DFT results

| Formula | Space group | System | Functional | Remark | Result |
|---|---|---|---|---|---|
| potassium strontium hexanitrocuprate(II) | Fmmm | (100)-oriented surface, outermost layer 2 O, subsurface SrCuN<sub>4</sub>O<sub>4</sub>, from the bulk band edges | r²SCAN | - | surface electron affinity 4.59 eV |
| V5Au | Cmmm | (100) surface, 4.4 Å film | WC | - | calculated band gap 0.00 eV |
| BaRh<sub>3</sub>Zn<sub>2</sub> | P6/mmm | - | OFR2 | doubtful: the average over energy may be far from the value at the Fermi level itself, and can even change the other way | density of states within about 0.2 eV of the Fermi energy 1.096 states/eV per atom |
| MnScN2 | I41/amd | - | r²SCAN | - | density 5.15 g/cm3; signed distance to the hull of all other phases (positive above) 39 meV/atom; E<sub>coh</sub> per atom 5.55 eV/atom; total DOS at the Fermi energy 0.17 per eV per atom |